Computed values

HfMo₂N₂V [Amm2, orthorhombic] by HSE06 -> unit cell volume (Z = 2) 148.6 Å³
MoSi2C3 [Imm2] by HSE06 -> unit cell volume (12 atoms) 133.1 Å³
LiMgSn₂Yb₂ [P6̄m2, hexagonal] by r2SCAN -> unit cell volume (6 atoms) 147.7 Å³, volume per atom 24.61 Å³
HgCd3Te4 [P-43m] by r2SCAN -> unit cell volume 282.5 Å³, number of formula units Z 1
Cu₂GeHgS₂SeTe [Cm, monoclinic] by BEEF-vdW -> unit cell volume (16 atoms) 388.3 Å³
BrCd₃I₂P [Pm, monoclinic] by r²SCAN+SOC -> unit cell volume (7 atoms) 248.5 Å³
As₃Mg₂PSn₂ [C2, monoclinic] by PBEsol -> unit cell volume 428.9 Å³, number of formula units Z 2
B₂Be₂₀Re [Fd3̄m, cubic] by r2SCAN -> unit cell volume 1448 Å³, number of atoms in the cell 184